Q: What does AM05 give for GaAlMn2Ge2 in Imma (ferromagnetic (110) sheets with alternating magnetization) (remark: doubtful: it includes the strain energy of another functional's geometry)?
A: The ΔE vs. FM start is 147.7 meV per Mn atom.